Computed values

DFT-r2SCAN run on CaPt2Zn3 (P6/mmm) finished: elastic modulus c11 = 158 GPa, elastic modulus c12 = 86.8 GPa, elastic modulus c13 = 88.0 GPa, elastic modulus c33 = 187 GPa, elastic modulus c44 = 33.1 GPa
r2SCAN+U run on La4Ti9Si4O30 (C2/m) finished: elastic modulus c46 = 5.6 GPa
DFT-r2SCAN run on Ca4MgRh (C2/c) (remark: elastically unstable) finished: elastic modulus c11 = 47.0 GPa, elastic modulus c12 = 13.6 GPa, elastic modulus c13 = 15.3 GPa, elastic modulus c22 = 44.4 GPa, elastic modulus c23 = 13.6 GPa, elastic modulus c33 = 46.7 GPa
DFT-r2SCAN run on Ca2Au3In6 (P-62m) finished: elastic modulus c11 = 96.5 GPa, elastic modulus c12 = 51.0 GPa, elastic modulus c13 = 45.6 GPa, elastic modulus c33 = 83.5 GPa, elastic modulus c44 = 14.8 GPa
DFT-r2SCAN run on SrCaGa4 (Imm2) finished: elastic modulus c44 = 40.6 GPa, elastic modulus c55 = 49.1 GPa, elastic modulus c66 = 39.9 GPa
DFT-r2SCAN run on titanite-type CaAlSiO4F finished: elastic modulus c46 = 20.2 GPa
DFT-r2SCAN run on NiSbF (Pmmn) finished: elastic modulus c11 = 120 GPa, elastic modulus c12 = 110 GPa, elastic modulus c13 = 28.0 GPa, elastic modulus c22 = 163 GPa, elastic modulus c23 = 18.6 GPa, elastic modulus c33 = 347 GPa
DFT-r2SCAN run on TaNbP (Pnma) finished: elastic modulus c11 = 347 GPa, elastic modulus c12 = 179 GPa, elastic modulus c13 = 151 GPa, elastic modulus c22 = 331 GPa, elastic modulus c23 = 152 GPa, elastic modulus c33 = 306 GPa
DFT-r2SCAN run on MgNb3O8 (Cm) finished: elastic modulus c11 = 147 GPa, elastic modulus c12 = 139 GPa, elastic modulus c13 = 82.1 GPa, elastic modulus c22 = 343 GPa, elastic modulus c23 = 87.9 GPa, elastic modulus c33 = 282 GPa
DFT-r2SCAN run on Sr3Ga4Ge2 (C2/m) finished: elastic modulus c11 = 89.5 GPa, elastic modulus c12 = 23.1 GPa, elastic modulus c13 = 25.2 GPa, elastic modulus c22 = 130 GPa, elastic modulus c23 = 23.2 GPa, elastic modulus c33 = 107 GPa
DFT-r2SCAN run on LaPdCuAl5 (Imm2) finished: elastic modulus c11 = 172 GPa, elastic modulus c12 = 69.5 GPa, elastic modulus c13 = 50.0 GPa, elastic modulus c22 = 182 GPa, elastic modulus c23 = 63.9 GPa, elastic modulus c33 = 175 GPa
DFT-r2SCAN run on CeCo2Ge2 (I4/mmm) finished: elastic modulus c11 = 199 GPa, elastic modulus c12 = 61.0 GPa, elastic modulus c13 = 74.9 GPa, elastic modulus c33 = 181 GPa, elastic modulus c44 = 67.7 GPa, elastic modulus c66 = 67.6 GPa
DFT-r2SCAN run on SrYAl6 (Pmm2) finished: elastic modulus c11 = 118 GPa, elastic modulus c12 = 40.6 GPa, elastic modulus c13 = 44.9 GPa, elastic modulus c22 = 78.7 GPa, elastic modulus c23 = 46.0 GPa, elastic modulus c33 = 87.4 GPa
r2SCAN+U run on Mn3OF8 (Cc) finished: elastic modulus c46 = 23.1 GPa
DFT-r2SCAN run on CaCuSn4 (Cmcm) finished: elastic modulus c11 = 94.8 GPa, elastic modulus c12 = 34.1 GPa, elastic modulus c13 = 42.6 GPa, elastic modulus c22 = 74.8 GPa, elastic modulus c23 = 36.9 GPa, elastic modulus c33 = 93.8 GPa
DFT-r2SCAN run on TeOF2 (P21) finished: elastic modulus c46 = -5.0 GPa